formula  space group  method  Drude plasma frequency [eV]  v_F,rms [×10⁵ m/s]  ρ·λ [×10⁻¹⁶ Ω m²]  lowest plasma frequency ω_p [eV]  highest plasma frequency ω_p in any direction [eV]  ρλ along the most favorable axis [×10⁻¹⁶ Ω m²]
orthorhombic Y3Mg4Au4  Immm, No. 71  r2SCAN meta-GGA  3.98  4.47  15.4  3.54  4.43  11.0
monoclinic Ca2Sc3Sn4  P21/c, No. 14  r2SCAN meta-GGA  0.89  1.72  122  0.67  1.06  93.4
monoclinic La2RhSn3  Cm, No. 8  r2SCAN meta-GGA  2.53  2.90  24.8  2.23  2.81  21.4
orthorhombic Yb2CdSb2  Cmc21, No. 36  r2SCAN+rVV10  1.08  2.46  125  0.76  1.52  80.1
rhombohedral SrMg2Cu2Sn2  R-3m, No. 166  r2SCAN meta-GGA  3.96  7.67  24.6  3.12  4.32  20.9
tetragonal NbFe5Al4  P4/mmm, No. 123  r2SCAN meta-GGA  2.13  2.51  29.7  1.67  2.33  25.9
tetragonal TaMo4Si3  I4/mcm, No. 140  r2SCAN meta-GGA  3.33  3.21  15.4  2.90  3.53  13.5
monoclinic Ag5Se2F2  C2/m, No. 12  r2SCAN meta-GGA  1.65  2.49  47.2  1.23  2.12  28.3
hexagonal LaFeNi2  P63/mmc, No. 194  r2SCAN meta-GGA  2.48  2.39  21.1  1.22  2.91  15.7
orthorhombic Ti8Ir7Al15  Imm2, No. 44  r2SCAN meta-GGA  1.41  1.41  38.8  1.29  1.51  34.0
rhombohedral Sc3Pd4Zn  R-3m, No. 166  r2SCAN meta-GGA  5.36  5.64  10.2  5.28  5.53  9.79
Mg3Pd4Ga2  P-3m1  r2SCAN meta-GGA  6.43  8.25  10.2  5.34  6.91  9.04
orthorhombic MgFe2B6  Immm, No. 71  r2SCAN meta-GGA  1.68  2.82  52.3  1.56  1.81  43.8
monoclinic MgAg5Ga6  C2/m, No. 12  r2SCAN meta-GGA  7.85  11.5  9.60  6.54  8.72  8.01
hexagonal Ti4AuSiN2  P-6m2, No. 187  r2SCAN meta-GGA  3.34  3.72  18.2  1.76  3.89  13.5
Mn2Al13  P-1  r2SCAN meta-GGA  3.25  4.15  21.0  2.87  3.65  17.1